First-principles data

DFT (r2SCAN) run on Fe8 Ga1 Nb3 (R3m) finished: N_4d(EF) of Nb in states/(eV·Nb atom) = 1.29, N_3d(EF) of Fe in states/(eV·Fe atom) = 0.57, N_4s(EF) of Ga in states/(eV·Ga atom) = 0.018, N_4p(EF) of Ga in states/(eV·Ga atom) = 0.28
DFT (r2SCAN) run on Al2 Mo2 Ta1 W3 (C2) finished: length of lattice vector a = 7.057 Å, b = 7.058 Å, unit-cell parameter c = 5.015 Å, mass density = 13.01 g/cm^3, mean distance to the closest neighbouring atom = 2.571 Å, β angle of the conventional unit cell = 90.03 °
r2SCAN+rVV10 run on Ba1 K8 Se6 (I-42m) finished: optical dielectric constant (real part, 633 nm) = 2.8, imaginary dielectric function ε2(633 nm) = 0.08
DFT (r2SCAN) run on Al4 Ga1 Ti5 (P4/mmm) finished: 3d-projected electron count per Ti site in the occupied bands = 3.0, centroid of the occupied Ti 3d PDOS (EF = 0) = -1.38 eV, 4s-projected electron count per Ga site in the occupied bands = 1.1, centroid of the occupied Ga 4s PDOS (EF = 0) = -6.93 eV, 4p-projected electron count per Ga site in the occupied bands = 2.4, centroid of the occupied Ga 4p PDOS (EF = 0) = -3.22 eV
hybrid DFT (HSE06) run on Rb1 S1 Tl1 (P3m1) finished: theoretical VBM–CBM gap = 2.20 eV
DFT (r2SCAN) run on Ca4 Ga1 N2 Sn1 (Amm2) (remark: metallic, and in good metals electrons carry most of the heat) finished: ratio of bulk to shear moduli (K/G) = 1.44, longitudinal speed of sound = 5.26 km/s, vt = 3.15 km/s, average elastic wave velocity vm = 3.49 km/s, TD = 377 K, κL,min = 0.85 W m-1 K-1
r2SCAN+rVV10 run on Rb3Pa2UAs6 (C2/m) finished: Bader volume averaged over Rb sites = 29.4 Å3, Bader volume averaged over Pa sites = 22.0 Å3, Bader volume averaged over U sites = 21.7 Å3, Bader volume averaged over As sites = 36.3 Å3
hybrid DFT (HSE06) run on m-hafnium dioxide, Y_{Hf}–Mg_{Hf} (remark: the host may rearrange around Mg_Hf–Y_Hf(+1)) finished: total magnetization for charge state q = +1 = 2 μ_B
hybrid DFT (HSE06) run on Ca3Mg2O2N2 (R-3m) finished: static k value = 15.3
DFT (r2SCAN) run on Ca1 Ni2 P2 Y1 (P-3m1) finished: R(450 nm) = 33 %, R(550 nm) = 50 %, R(633 nm) = 40 %, R(650 nm) = 42 %
DFT (LDA) run on Pb1 S2 Se1 Te1 Zn3 (Pm) finished: formation energy referenced to the Pm phases of PbZn3TeSe3 and PbZn3TeS3 = 13.92 meV per atom
derived from HSE06 and from an estimate of the branch point (r2SCAN+rVV10) run on Cd6 O1 S5 (P-4m2) finished: shifted charge neutrality level (CNL) relative to the CBM = -0.01 eV
r2SCAN+rVV10 run on Se1 Ta1 (Pnma) finished: mass density = 11.86 g/cm^3, energy above the lowest-energy combination of other phases = 200 meV per atom, cohesive energy per atom = 6.07 eV/atom, D(EF) = 0.28 per eV per atom
DFT (r2SCAN) run on Ce3N4 (R-3m) finished: mean atomic volume = 15.3 Å3/atom
DFT (r2SCAN) run on Cu1 Hf5 Sb3 (P63/mcm) finished: modulus of elasticity in shear = 73.1 GPa, Young's modulus of elasticity = 185 GPa, ν = 0.27, mass density = 12.2 g/cm^3, bulk modulus −V(∂P/∂V) = 133 GPa, AU = 0.20
DFT (r2SCAN) run on FePd6Sb (P4/mmm) finished: plasma frequency ωp = 2.47 eV, r.m.s. Fermi speed = 3.23 ×10⁵ m/s, resistivity–mean free path product (ρλ) = 28.8 ×10⁻¹⁶ Ω m², smallest intraband plasma frequency = 2.21 eV, max. plasma freq. = 2.59 eV, ρ × λ (best axis) = 25.5 ×10⁻¹⁶ Ω m²
r2SCAN+rVV10 run on Sn(100) on YTaO4(−111) (M′-fergusonite structure) (remark: this method failed a lab check: a work of adhesion's change between two substrates) finished: reversible work per unit area to separate the interface into two free surfaces = 0.41 J m⁻², adhesion work (no more than twice the surface energy of the metal) = 0.41 J m⁻², angle of contact = 108 °
r2SCAN+rVV10 run on BaCuSb (P63/mmc) finished: square root of the per-axis mean-square displacement (MSD) of Ba at 0 K = 0.040 Å, square root of the per-axis mean-square displacement (MSD) of Cu at 0 K = 0.050 Å, square root of the per-axis mean-square displacement (MSD) of Sb at 0 K = 0.038 Å
DFT (r2SCAN) run on LaPt2B (P6222), (10-10) surface, ending in half a plane of LaB over 2 Pt finished: outward relaxation of surface La atoms relative to the slab center = -0.13 Å, outward relaxation of surface B atoms relative to the slab center = -0.19 Å
DFT (r2SCAN) run on Li2AgRhBr6 (R3) finished: mean atomic volume = 23.9 Å3/atom
DFT (r2SCAN) run on GaN (P42/mnm), at 600 K finished: force from third-order IFCs as % of that from second-order IFCs at classical thermal displacements = 20, percent 4-phonon contribution to τ⁻¹ of heat-carrying phonons = 11, percentage of κ_lat carried by phonon coherences = 0.00
DFT (r2SCAN) run on Pd8 Y3 Zn1 (R3m) finished: N_4d(EF) of Y in states/(eV·Y atom) = 0.40, N_4d(EF) of Pd in states/(eV·Pd atom) = 0.25, N_3d(EF) of Zn in states/(eV·Zn atom) = 0.003
r2SCAN with spin–orbit coupling run on Ga1 S2 (P-1) (remark: The undoped crystal's own electrons and holes change the coefficient by 10 μV/K or more up to 10¹⁸ per cm³ at 900 K, and the second set's often at heavier doping and lower temperature too. Those values hang on the gap, and on giving electrons and holes the same relaxation time. r2SCAN usually makes a gap too narrow. HSE06 gives these bands a gap of 2.16 eV) finished: Seebeck coefficient at zero doping and 900 K with 1/τ(E) ∝ DOS(E) = -788 μV K⁻¹
r2SCAN+rVV10 shifted to the HSE06 gap run on Na2(NH3)3BC3N3 (Cmc21) finished: E_onset (direct absorption, α = 1/μm) = 3.53 eV, theoretical absorption onset relative to the band gap = 0.28 eV, E_onset (direct absorption, α = 10/μm) = 4.18 eV, α at 589 nm (direct transitions only) = 0.00 per μm, ideal solar cell efficiency for a 0.5 μm thick absorber with direct absorption only = 1.3 %
r2SCAN+rVV10, against HSE06's band edges run on Cl16 H2 Mg9 O2 S24 W12 (P3), N_{S} center finished: acceptor level above the VBM = 0.77 eV, deepest defect level measured from the nearest band edge = 0.77 eV, peak emission energy Eem of the defect = 1.59 eV, classical energy barrier to non-radiative capture at the defect = 8.61 eV
DFT (r2SCAN) run on HfGeO4 (hafnium germanate) (I41/amd) finished: average high-frequency dielectric constant = 3.995, n∞ (orientational average) = 1.999
r2SCAN+rVV10 with HSE06 band edges run on 1L-SnO/1L-antimonene (remark: this method failed a lab check: barrier for holes) finished: VBM of antimonene relative to SnO = 1.29 eV
HISS run on In3ScAl2Sb6 (Pmm2) finished: mean atomic volume = 32.7 Å3/atom
hybrid DFT (HSE06) run on thoreaulite (SnTa2O6) finished: theoretical direct gap Eg^dir = 3.09 eV, theoretical band-gap energy (incl. SOC) = 3.03 eV, theoretical minimum direct band gap with spin-orbit coupling = 3.05 eV
r2SCAN+rVV10, for the best-conducting or the mean polarisation run on Sc6GeTe5 (C2/m) (remark: above a zero of ε1 at 1.26 eV that is too damped to count) finished: lowest plasmon excitation energy (polarization-averaged or polarized along the best-conducting direction) = 16.62 eV
DFT (r2SCAN) run on Ge3 La2 O2 Sc4 (I4/mmm) finished: C_abs/V of a small sphere in water (400–700 nm) = 14 μm²/μm³, C_abs/V of a small sphere in water (700–1350 nm) = 6.2 μm²/μm³
DFT (r2SCAN) run on Ni1 Sc2 Se1 (Cmcm) finished: unscreened free-carrier plasma energy ħω_p = 2.85 eV, unscreened plasma energy (minimum over polarisation directions) = 1.41 eV, lowest-energy plasmon = 16.06 eV, αs (opaque sample) = 54 %, visible light transmittance of a 10 nm film = 38 %, width of the energy range where the principal components of Re ε differ in sign = 0.00 eV